## MgF2(100)/RbO(011) heterojunction
r2SCAN+rVV10 with HSE06 band edges results
valence band offset of the film with respect to the substrate: -7.88 eV
conduction band offset of the film with respect to the substrate: -1.75 eV

## cubic LaAlO3(110)/MgF2(110) heterojunction
r2SCAN+rVV10 with HSE06 band edges results
valence band offset of the film with respect to the substrate: 3.04 eV
conduction band offset of the film with respect to the substrate: -1.72 eV

## CeO2(111)/Bi2Te2Se(0001) heterojunction
r2SCAN+rVV10 with HSE06 band edges results
valence band offset of the film with respect to the substrate: -1.99 eV
conduction band offset of the film with respect to the substrate: 1.19 eV

## trigonal La2O3(0001)/SrMg2Sb2(0001) heterojunction
r2SCAN+rVV10 with HSE06 band edges results
valence band offset of the film with respect to the substrate: -3.23 eV
conduction band offset of the film with respect to the substrate: 0.754 eV

## SrZnO2(001)/ZrS2(0001) heterojunction
r2SCAN+rVV10 with HSE06 band edges results
valence band offset of the film with respect to the substrate: -0.68 eV
conduction band offset of the film with respect to the substrate: 1.51 eV

## rhombohedral BaTiO3(11-20)/CrSBr(001) heterojunction
r2SCAN+rVV10 with HSE06 band edges results
valence band offset of the film with respect to the substrate: -0.07 eV
conduction band offset of the film with respect to the substrate: 1.87 eV

## KErS2(10-14)/MoSe2(0001) heterojunction
r2SCAN+rVV10 with HSE06 band edges results
remark: 4f levels left out
valence band offset of the film with respect to the substrate: -0.232 eV
conduction band offset of the film with respect to the substrate: 1.57 eV

## tetragonal HfO2(001)/AlF3(01-12) heterojunction
r2SCAN+rVV10 with HSE06 band edges results
valence band offset of the film with respect to the substrate: 2.97 eV
conduction band offset of the film with respect to the substrate: -1.47 eV